SnSeS (space group No. 74) by PET-MAD-S 1.6 (machine-learned potential) → volume of the unit cell 606.4 Å³, number of atoms in the cell 24